Calculated properties

[r2SCAN] Ni2Si (Pnma, no. 62), Si 2p XPS peak, reference: silicon, in space group 227: binding energy with respect to E_F = 99.49 eV, binding energy shift ΔE_B = 0.70 eV, initial-state contribution to the core-level shift = 0.92 eV, final-state part of the XPS binding energy shift = -0.21 eV
[r2SCAN] In3(BF4)2 (R-3m): ΔH_f = -2.46 eV/atom
[r2SCAN and r2SCAN+rVV10] BaTaNbS6 (P3): highest polar longitudinal optical phonon frequency = 406 1/cm
[r2SCAN+rVV10] amorphous SiC4 (3.101 g/cc) (remark: a learned potential made the glass; the glass is under strong stress; this method failed its lab check; its conductivities tend to be low): thermal conductivity (Allen-Feldman, 100 K) = 0.426 W/(m·K), thermal conductivity (Allen-Feldman, 150 K) = 0.744 W/(m·K), thermal conductivity (Allen-Feldman, 200 K) = 1.02 W/(m·K), thermal conductivity (Allen-Feldman, 250 K) = 1.25 W/(m·K), thermal conductivity (Allen-Feldman, 400 K) = 1.70 W/(m·K), thermal conductivity (Allen-Feldman, 500 K) = 1.87 W/(m·K)
[r2SCAN] CaHf2Pt2 (I4/mmm, no. 139): density of states at the Fermi energy including spin-orbit interaction = 0.36 per eV per atom, spin-orbit-corrected cohesive energy E_coh = 5.83 eV/atom
[PBEsol+DMFT] ScNi2Pt2Au (Imm2, no. 44), (001) plane strained biaxially by +0.8%: largest lasting magnetic moment of any d shell in the paramagnetic regime = 0.238 Bohr magnetons, largest equal-time local magnetic moment of any d shell = 1.033 Bohr magnetons, quasi-particle mass in units of the bare band mass = 1.591
[r2SCAN+rVV10] amorphous Si:H (42 at.% H, 1.839 g/cc) (remark: a learned potential made the glass): specific heat capacity in the harmonic approximation at 500 K = 1.13 J/(g K), specific heat capacity in the harmonic approximation at 600 K = 1.19 J/(g K)
[HSE06] NaY(IO3)4 (Cc, no. 9): calculated smallest valence-to-conduction band separation at the same k-point = 4.64 eV, calculated electronic band gap E_g with SOC included = 4.56 eV, calculated minimum direct band gap with spin-orbit coupling = 4.59 eV
[r2SCAN+rVV10] C11H21NO4 (P21, no. 4): C11 = 22.4 GPa, C12 = 8.4 GPa, C13 = 9.0 GPa, C22 = 21.4 GPa, C23 = 9.3 GPa, C33 = 18.8 GPa
[r2SCAN+rVV10 and HSE06] Ni(O2)2F2 (Pca21): wavenumber ν̃ of the most intense IR line = 495 1/cm, absolute infrared intensity of the most intense band = 189 km/mol, total infrared intensity = 1059 km/mol, highest polar longitudinal optical phonon frequency = 1532 1/cm
[r2SCAN] SrZr5N7 (Cmcm, no. 63): shear modulus = 114 GPa, Young's modulus = 287 GPa, Poisson ratio = 0.26, ρ = 6.19 g/cm³, bulk modulus under hydrostatic loading = 193 GPa, elastic anisotropy (universal index) = 0.21
[r2SCAN] YNi2Ga3 (P6/mmm): shear modulus = 75.7 GPa, Young's modulus = 189 GPa, Poisson ratio = 0.25, ρ = 7.48 g/cm³, bulk modulus under hydrostatic loading = 126 GPa, elastic anisotropy (universal index) = 0.06